DFT results

monoclinic RbSiHSe₃ (C2/m) | r2SCAN+rVV10 shifted to the HSE06 gap | calculated absorption edge offset above Eg: 0.54 eV | direct-transition absorption onset at α = 10 × 10⁴ cm⁻¹: 3.67 eV | direct absorption coefficient at 589 nm: 0.00 per μm | ideal solar conversion efficiency of a 0.5 micron thick PV cell without phonon-assisted absorption: 2.7 %